1. ZrS2 in P-3m1: r²SCAN+rVV10 exfoliation energy normalised by in-plane area 17.8 meV/Å², E_exf 69 meV per atom, ionization potential of the 2D sheet 6.79 eV, electron affinity (EA) of a single layer 5.27 eV
2. Ba₂Rh in P6₃mc, no. 186: r²SCAN+rVV10 exfoliation energy normalised by in-plane area 25.7 meV/Å², E_exf 150 meV per atom, single-layer electronic density of states at the Fermi energy 0.81 per eV per atom, single-layer work function Φ 2.24 eV, monolayer thickness between outermost atomic centers 3.17 Å
3. Nb₅Se₂ in I4/mmm, no. 139: r²SCAN+rVV10 exfoliation energy normalised by in-plane area 33.87 meV/Å²
4. γ-GaSe: vdW-DF3-opt2 exfoliation energy normalised by in-plane area 16.8 meV/Å², monolayer ionization potential 6.052 eV, 2D magnetization M2D of a freestanding layer 0 μB per nm², calculated minimum vertical gap of the isolated monolayer minus its band gap 0.12 eV, calculated band gap shift of the free-standing single layer relative to the bulk 1.30 eV
5. TaNi₂Se₂ in Pnma, no. 62: r²SCAN+rVV10 exfoliation energy normalised by in-plane area 25.09 meV/Å²
6. Fe₃GeTe₂ in P6₃/mmc, no. 194: r²SCAN+rVV10 exfoliation energy normalised by in-plane area 26.6 meV/Å²
7. HfGeTe₄ in Cmc2₁, no. 36: r²SCAN+rVV10 exfoliation energy normalised by in-plane area 22.8 meV/Å², E_exf 84 meV per atom, ionization potential of the 2D sheet 4.94 eV, electron affinity (EA) of a single layer 3.92 eV
8. SiP in R3̄m, no. 166: r²SCAN+rVV10 exfoliation energy normalised by in-plane area 17.7 meV/Å², E_exf 48 meV per atom, ionization potential of the 2D sheet 6.13 eV, electron affinity (EA) of a single layer 4.18 eV
9. AgVP₂Te₆ in P1, no. 1: r²SCAN+rVV10 exfoliation energy normalised by in-plane area 16.8 meV/Å²
10. BaSrZn in P4/nmm, no. 129: r²SCAN+rVV10 exfoliation energy normalised by in-plane area 46.1 meV/Å², E_exf 248 meV per atom, single-layer electronic density of states at the Fermi energy 0.71 per eV per atom, vacuum level shift ΔE_vac across the layer 0.17 eV, monolayer thickness between outermost atomic centers 3.75 Å
11. ZrSI in Pmmn, no. 59: r²SCAN+rVV10 exfoliation energy normalised by in-plane area 16.6 meV/Å²